Computed values

CaI4K2 in Pbam
functional: r²SCAN
density: 3.41 g/cm³
energy above competing phases: 0 meV/atom
cohesive energy: 3.04 eV/atom

AcNiO3 in Pm-3m, NM calculation
functional: r²SCAN
volume: 11.7 Å³ per atom

Ba4O10PtTi2 in Cmce, interstitial H atom, at the defect's most favorable μ limit
functional: r²SCAN with HSE06 band edges
formation energy with Fermi level at valence band top (charge +1): -0.94 eV
formation energy with Fermi level at valence band top (charge 0): 1.66 eV
formation energy with Fermi level at valence band top (charge -1): 4.67 eV

Cu5Mn in Cmmm
functional: r²SCAN
width of hyperbolic range: 0.00 eV
mean interband ε2 from 800 to 2500 nm: 17

Al2O4Zn spinel, missing Zn atom, at the defect's most favorable μ limit
functional: r²SCAN with HSE06 band edges
formation energy with Fermi level in mid gap: 2.29 eV

F4OW in P-1
functional: LAK
energy of formation: -2.90 eV per atom
experiment: F4OW (C2/m): formation enthalpy = -1394.4 kJ/mol (298.15 K)

Co6MnSc5 in Immm
functional: r²SCAN + spin-orbit coupling
magnetic anisotropy constant: 0.075 MJ/m³
magnetic anisotropy energy: 0.012 meV per magnetic atom
magnetic hardness parameter: 0.85
bound on the energy product: 26 kJ/m³
spin magnetisation: 0.36 T

Ge2LaMnPd in I-4m2, pressure: 20 GPa
functional: PBEsol+SOC
density of states within about 0.2 eV of the Fermi level: 0.780 states/eV per atom
largest spin moment on one atom: 2.830 μB
largest orbital moment on one atom, in size: 0.005 μB

P2Rb2S7Y in C2
functional: r²SCAN+rVV10
electron density of states mass: 1.9 m_e
effective density of conduction states at 300 K: 6.6e+19 per cm³
distance to the next conduction band: 0.15 eV
hole mass: 1.4 m_e
hole density of states mass: 2.1 m_e
effective density of valence states at 300 K: 7.8e+19 per cm³

BaNi6P2 in P4/mmm
functional: r²SCAN
Curie Weiss temperature: -20 K

HgS2Zn in P21/m
functional: rev-vdW-DF2
mean electron mass: 0.16 electron masses

C8H7F3O6PbS in P-1
functional: r²SCAN+rVV10
energy above hull: 268 meV/atom
cohesive energy: 4.78 eV/atom
density: 2.87 g/cm³
formation energy with spin-orbit coupling: -0.767 eV/atom

AgCaZn in C2/m
functional: r²SCAN
mean Bader basin volume (Ca): 14.9 Å³
mean Bader basin volume (Ag): 27.9 Å³
mean Bader basin volume (Zn): 22.6 Å³

NiO4SiZn in Cmcm
functional: r²SCAN+U
net moment: 0.00 μB per atom

La3Ga2Sn2 in Immm
functional: r²SCAN
resistivity times mean free path along worst axis: 119 ×10⁻¹⁶ Ω m²

Cu2HfS3 in P21/m
functional: r²SCAN
electron mass (along b): 0.45 m_e
electron mass (at 26° from the normal to the bc plane): 2.2 m_e
electron mass (at 4° from [10−1]): 19 m_e

CaCu4La in Immm
functional: r²SCAN
plasma frequency: 4.41 eV
rms Fermi velocity: 4.93 ×10⁵ m/s
resistivity times mean free path: 13.7 ×10⁻¹⁶ Ω m²
lowest plasma frequency: 3.57 eV
highest plasma frequency: 4.95 eV
resistivity times mean free path along best axis: 12.0 ×10⁻¹⁶ Ω m²

TmIn in Pm-3m
functional: r²SCAN
states at the Fermi level per eV per atom of its element (Tm 5d): 0.64
states at the Fermi level per eV per atom of its element (In 5s): 0.064
states at the Fermi level per eV per atom of its element (In 5p): 0.21

Cl4Cu2K in Fddd
functional: r²SCAN+U+rVV10
site moments (Cu): 0.31 μB
site moments (Cl): 0.08 μB

RhAuCu4 in F-43m, neutral Au-on-Cu antisite, 24-atom cell, from the pure elements
functional: GGA-PBEsol
defect formation energy: 0.68 eV

Co2GaZn in P4/mmm
functional: r²SCAN
quadrupole coupling size (Zn): 2.72 MHz
highest NQR line (Zn): 0.743 MHz
field gradient Vzz (Ga): 1.09 ×10²¹ V/m²
field gradient's asymmetry (Ga): 0.13
quadrupole coupling size (Ga): 4.52 MHz
highest NQR line (Ga): 2.27 MHz

Al4Mn2Sc in I4/mmm
functional: r²SCAN
interband ε2 (3 eV): 14
interband ε2 (5 eV): 12

GeIn3O6 in Ia-3, (100)-oriented surface
functional: r²SCAN+rVV10
remark: perhaps lowered by a distortion
surface energy: 0.57 J/m²

hexagonal BN(0001)/tetragonal RbAlF4(100) interface
functional: r²SCAN+rVV10
work of separation: 0.253 J/m²
shortest distance across: 2.72 Å
interface dipole: 0.0777 eV

InSbSi2 in I-42d
functional: r²SCAN+rVV10
volume: 27.1 Å³ per atom

HgO6OsSr2 in R3
functional: HSE
sizes of the largest moments within atomic spheres (Os): 0.79 μB
sizes of the largest moments within atomic spheres (O): 0.21 μB

O8PbZr3 in I-42m
functional: r²SCAN
remark: signs depend on the cell's orientation
electrons' part of the Pockels coefficient (r41): 0.19 pm/V
electrons' part of the Pockels coefficient (r63): 0.17 pm/V

InLa2O2 in I4/mmm
functional: r²SCAN
electron mass (in the ab plane): 1.5 m_e
electron mass (along c): 1.0 m_e

O4SbY in P-1
functional: r²SCAN
mean Bader charge (Y): 2.29 e
mean Bader charge (Sb): 3.10 e
mean Bader charge (O): -1.35 e

LiCu(SO4)F in C2/c
functional: r²SCAN+U
nearest neighbours (S–O): 1.45 Å
nearest neighbours (Li–F): 1.89 Å
nearest neighbours (Cu–F): 1.90 Å

PdPtH6 in R-3
functional: PBEsol+DMFT
largest lasting moment of a d shell in the paramagnet: 0.011 μB
largest instantaneous moment of a d shell: 0.773 μB
mass enhancement of the quasiparticles: 1.016

As3BaF15 in P212121
functional: r²SCAN shifted to the HSE06 gap
refractive index at 589 nm (along a): 1.44
refractive index at 589 nm (along b): 1.44
refractive index at 589 nm (along c): 1.43